Simulation summary

Crystal & Symmetry & Functional & Remark & Result \\
\hline
Cr1 O6 Zr2 & P-1 & r²SCAN+U+rVV10 & - & unit cell volume (9 atoms) 86.31 Å³ \\
Cu6SnMoSe4S4 & Imm2 & r²SCAN+rVV10 & - & unit cell volume 660.3 Å³; number of formula units Z 2 \\
Cl4 K1 Tl1 & I4_1/a & DFT-HSE06 & - & unit cell volume 774.2 Å³; number of formula units Z 4 \\
Ba1 Cs2 I4 & C2/m & r²SCAN+rVV10 & - & cell volume (Z = 2) 707.3 Å³ \\
Cd1 Pd1 & Pm-3m & DFT (LDA) & - & unit cell volume 32.30 Å³; number of formula units Z 1 \\
strontium magnesium fluoride & Cmc2_1 & DFT-r2SCAN & - & unit cell volume (Z = 4) 318.5 Å³ \\
Mg5 S3 Se1 Te1 & Imm2 & MACE-MPA-0 (machine-learned potential) & - & unit cell volume 523.5 Å³; number of atoms in the cell 20 \\
Fe5 Pt1 & R-3m & EAM (force field) & not the ground state & conventional cell volume (hexagonal axes) 263.7 Å³; number of atoms in the cell 18 \\
Si7C6Ge & R3m & DFT (LDA) & - & unit cell volume (hexagonal axes) 486.5 Å³; number of formula units Z 3 \\
C1 V3 & Pnma & DFT-r2SCAN & - & unit cell volume (16 atoms) 174.2 Å³ \\
Zn4S3Se & P-4m2 & N12 & - & conventional cell volume 159.9 Å³; number of formula units Z 1 \\
alpha-molybdenum disilicide & I4/mmm & DFT-r2SCAN & - & volume of the conventional unit cell 80.16 Å³; number of formula units Z 2 \\
Na2CrO4 & I-42m & PET-OMat-S (machine-learned potential) & - & unit cell volume 254.4 Å³; number of formula units Z 2; volume per atom 18.17 Å³ \\
Ca5 F4 N4 Sr3 & Cm & PET-MAD-S 1.6 (machine-learned potential) & - & unit-cell volume 539.3 Å³; number of formula units Z 2 \\
In5 La1 Rh2 & Immm & DFT-r2SCAN & - & unit cell volume 361.1 Å³; number of formula units Z 2 \\
U1 V2 & Fd-3m & DFT-r2SCAN & - & unit cell volume (Z = 8) 383.5 Å³; volume per atom 15.98 Å³ \\